crystal  space group  case  functional  remark  result
SnBaO₂  P2₁/c, #14  at 300 K  r²SCAN  -  lattice thermal conductivity (κ_l) along [100] 1.3 W/m·K; LTC along the b-axis 1.4 W/m·K; κ_lat (c axis) 1.5 W/m·K
In₂Pd₄MgSc  R3̄m, #166  -  r²SCAN  -  modulus of elasticity in shear 41.2 GPa; Young's modulus 112 GPa; Poisson coefficient 0.35; density 8.83 g/cm³; K 126 GPa; universal anisotropy 1.6
BaSi4O9  P-6c2  at 300 K  r²SCAN  -  κ_ph 5.1 W/m·K; isotopically pure lattice thermal conductivity 5.2 W/m·K; lattice thermal conductivity at a grain size of 100 nm 4.2 W/m·K; thermal diffusivity of the lattice 2.4 mm²/s; volumetric heat capacity at constant volume 2.10 MJ/(m³ K); anharmonic linewidth/frequency (heat-capacity-weighted, %) 1.3
La3Ir2PdSn3  P-62m  -  r²SCAN  -  interband ε_2 at 0.5 eV 46; interband ε_2 at 0.75 eV 21; interband ε_2 at 1 eV 24; interband ε_2 at 1.25 eV 32; interband ε_2 at 1.5 eV 26; interband ε_2 at 2 eV 19
Sr₆AsP₂I₃  C2/m, #12  -  r2SCAN+rVV10  -  I 5p PDOS per atom integrated over occupied states 5.7; centroid of the occupied I 5p PDOS (E_VBM = 0) -3.65 eV
VWRh2  P4/mmm  -  r²SCAN  -  interband ε_2 at 3 eV 23; interband ε_2 at 5 eV 11
RuTe2  Pa-3  Br on Te's site, in the growth that favours it most  r2SCAN with HSE06 band edges  -  formation energy (E_F = E_g/2) 0.77 eV
In (110) on a TiSe (101̄0) substrate  -  -  r2SCAN+rVV10  -  work of separation W_sep 0.951 J m⁻²; closest atomic contact across the interface 2.96 Å; junction contact potential 0.152 eV
LiBr·2H₂O  P2₁/c, #14  -  r2SCAN+rVV10  -  electron effective mass parallel to the layers 0.44 m_0; electron DOS effective mass 0.44 m_0; N_c at 300 K 7.2e+18 cm^-3; energy distance from the lowest conduction band to the next 1.83 eV; hole mass 3.1 m_0; hole mass m_h along the layers 2.2 m_0
Sr3Fe2ScO9  P-3m1  -  r2SCAN+U  -  stiffness coefficient c11 271 GPa; stiffness coefficient c12 96.7 GPa; stiffness coefficient c13 88.7 GPa; stiffness coefficient c33 276 GPa; stiffness coefficient c44 87.2 GPa; stiffness coefficient c14 10.7 GPa
Pd₆TiSc  P4/mmm, #123  -  GGA-PBEsol  -  density of states N(E) averaged over approximately E_F ± 0.4 eV 0.530 states/eV per atom
BeCo₃Si₄  C2/m, #12  -  PBEsol with the coupling to phonons  -  electronic specific heat coefficient γ 13.60 mJ/(mol K²)
MnTl₃Rb₃Cl₈  R3̄m, #166  -  r2SCAN+U+rVV10  -  valence-band effective DOS at 300 K 7.2e+20 cm^-3; spacing between the uppermost valence band and the next one of like spin 0.00 eV; splitting between the highest spin-up and highest spin-down valence states 0.10 eV
GaIrTiMg  F4̄3m, #216  at 300 K  r²SCAN  -  frequency at 50% cumulative lattice thermal conductivity for 100 nm grains 81 1/cm; frequency at 90% cumulative lattice thermal conductivity for 100 nm grains 166 1/cm
CuAg₂GeTe₄  I4̄, #82  -  r2SCAN+rVV10  -  optical reflectivity R at 450 nm 27 %; optical reflectivity R at 550 nm 20 %; optical reflectivity R at 633 nm 25 %; optical reflectivity R at 650 nm 26 %
Hf2NbC3  P-3m1  -  PBEsol+SOC  -  Drude plasma frequency in the a direction 4.6 eV; Drude plasma energy ħω_p in the c direction 4.8 eV
amorphous Si81Mg19 oxynitride with 69% N  -  -  r2SCAN+rVV10  a learned potential made the glass  density 2.93 g/cm³
C₈H₂₀Cl₄O₆Tc  Fdd2, #43  -  r2SCAN+rVV10  -  magnetisation μ_0M 0.088 T
Hf₃C₂N  I4/mmm, #139  -  optB88-vdW  -  volume 12.3 Å³/atom
Sn₃NiLa  I4mm, #107  -  r²SCAN  -  Fermi-level DOS including spin-orbit effects 0.27 per eV per atom
Zr₂MnNa₂Se₆  C2/m, #12  -  r2SCAN+rVV10  -  largest spin magnetic moment in an atom-centered sphere 4.40 Bohr magnetons
Nb₁₃LiO₃₃  C2/m, #12  -  HSE  -  computed min. direct gap 3.63 eV; computed SOC-corrected band gap 3.17 eV
yttrium oxide fluoride  Pnma, #62  conduction electrons  r2SCAN+SOC  -  maximum power factor per unit relaxation time (PF/τ) for Seebeck magnitudes ≥ 100 μV/K at 300 K 3.4 ×10¹⁰ W/(m K² s)
Mo₆VTa₅  Immm, #71  -  r²SCAN  -  computed band gap 0.00 eV